Simulation summary

[WC] Sc2FeCo3 in R-3m, rhombohedral: net magnetic moment = 4.22 μB/formula unit
[r2SCAN+U] starovaite (KCu5V3O13): magnetic moment per formula unit = 0.00 μB
[DFT (r2SCAN)] BaGaF6 in R-3m, rhombohedral: net moment m per formula unit = 1.00 μB
[DFT-PBEsol] Pd4Ag3Zn in R-3m, rhombohedral: magnetic moment = 0.00 μB per formula unit
[r2SCAN+D4] LiNb2Se4 in P-3m1, trigonal: total spin moment = 0.00 μB/formula unit
[DFT (r2SCAN)] Ba4Mn2O7 in Cmce, orthorhombic: magnetic moment per formula unit = 0.00 μB
[DFT-PBEsol] FeCu in P4/mmm, tetragonal: total spin moment = 2.55 μB/formula unit
[DFT (r2SCAN)] Co2ZnGe in P4/mmm, tetragonal: magnetic moment = 0.00 μB per formula unit
[DFT (r2SCAN)] Zr3O2 in Amm2, orthorhombic: magnetic moment = 0.00 μB per formula unit
[DFT (r2SCAN)] La5AgTe4 in I4/m: total magnetic moment = 0.00 μB/formula unit
[rev-vdW-DF2] B20 CoSi in P213: total spin moment = 0.00 μB/formula unit
[r2SCAN+rVV10] Bi2O2ICl in Pmma, orthorhombic: total magnetic moment = 0.00 μB per formula unit